RbMoO3(IO3) [Pna21], oxygen-site vacancy (V_{O}), at (0.06, 0.52, 0.97), Wyckoff 4a | r2SCAN with HSE06 band edges (remark: further charges may be stable) | zero phonon line (hole capture at charge +1): 2.62 eV | relaxation energy (hole capture at charge +1): 0.78 eV | mean phonon energy (hole capture at charge +1): 81 meV | classical barrier to nonradiative capture (hole capture at charge +1): 1.08 eV | emission peak if radiative (hole capture at charge +1): 1.84 eV | emission width at 300 K (hole capture at charge +1): 0.62 eV
Si3CCl8 [P-1] | r2SCAN+rVV10 | energy above hull: 59 meV/atom | cohesive energy: 3.97 eV/atom | density: 2.18 g/cm³
SiCl4 [I-43m], at a pressure of 0.5 GPa | HSE06+BSE | binding energy of the lowest direct exciton: 2.770 eV | energy of the lowest bright exciton: 5.699 eV | onset of strong absorption (10 per μm): 5.549 eV | reflectance at 589 nm: 6.432 % | refractive index at 589 nm: 1.680
zinc-blende ZnSe [F-43m], nitrogen at the selenium position next to nitrogen at the selenium position (N_{Se}–N_{Se}) | r²SCAN | binding energy (positive if they attract) (N_Se(-1) + N_Se(-1) → N_Se–N_Se(-2)): -0.55 eV
LiYW2O8 [P2/c], holes | r2SCAN+SOC | Seebeck coefficient at 600 K (doping 1e+18 per cm³): 763 μV/K | Seebeck coefficient at 600 K (doping 1e+19 per cm³): 565 μV/K | Seebeck coefficient at 600 K (doping 1e+20 per cm³): 368 μV/K | Seebeck coefficient at 600 K (doping 1e+21 per cm³): 180 μV/K
CaPdPb [P-62m] | r²SCAN | mean Bader charge (Ca): 1.37 e | mean Bader charge (Pd): -1.00 e | mean Bader charge (Pb): -0.37 e
Ca4Ir7As6 [Im-3m] | r²SCAN | unscreened plasma energy of free electrons: 2.12 eV | lowest plasmon: 17.60 eV | sunlight absorbed by an opaque piece: 50 % | daylight through a 10 nm film: 27 % | mean interband ε2 from 800 to 2500 nm: 23
RhCo3Ag2 [Amm2] | PET-OMat-S (machine-learned potential) | bulk modulus: 146 GPa
CaIrSn2 [Cmcm] | r²SCAN | mean interband ε2 from 800 to 2500 nm: 22
Ga5P3Se3 [Pmm2], electrons | HSE06+SOC | Seebeck coefficient at 900 K (doping 1e+18 per cm³): -567 μV/K | Seebeck coefficient at 900 K (doping 1e+19 per cm³): -376 μV/K | Seebeck coefficient at 900 K (doping 1e+20 per cm³): -223 μV/K | Seebeck coefficient at 900 K (doping 1e+21 per cm³): -114 μV/K
HfGa2 [I41/amd] | r2SCAN+SOC (remark: The undoped crystal's own electrons and holes change the coefficient by 10 μV/K or more up to 10²¹ per cm³ at 300 K, up to 10²¹ at 600 K and up to 10²¹ at 900 K, and the second set's often at heavier doping and lower temperature too. Those values hang on the overlap, and on giving electrons and holes the same relaxation time. HSE06 gives these bands no gap) | undoped Seebeck coefficient (900 K): 12 μV/K
CrCoIr6 [P-6m2] | r²SCAN (remark: metallic, and in good metals electrons carry most of the heat) | bulk over shear modulus: 1.97 | longitudinal sound speed: 5.21 km/s | transverse sound speed: 2.87 km/s | mean sound speed: 3.19 km/s | Debye temperature: 398 K | minimum lattice thermal conductivity: 1.1 W/(m K)
Ca2Ni2Cu [Immm] | r²SCAN | shear modulus: 32.5 GPa | Young's modulus: 84.2 GPa | Poisson ratio: 0.30 | density: 4.76 g/cm³ | hydrostatic bulk modulus: 68.2 GPa | universal anisotropy index: 0.56
RhPtAgIn [F-43m] | r²SCAN | formation energy: -0.26 eV/atom
HgZn3S4 [P-43m] | r²SCAN (remark: signs depend on the cell's orientation) | electrons' part of the Pockels coefficient (r41): -2.19 pm/V
Cmcm ZrSi(010) on C2/c SrGeO3(11-1) | r2SCAN+rVV10 | shortest distance across: 1.68 Å | interface dipole: 0.17 eV